Computed values

Crystal & Space group & Functional & Smallest first-neighbour distance of sulfur [Å] & Distance from S to its farthest first-shell neighbor [Å] \\
\hline
iron chromium sulfide (FeCr$_2$S$_4$) & C2/m, monoclinic & r2SCAN & 2.214 & 2.443 \\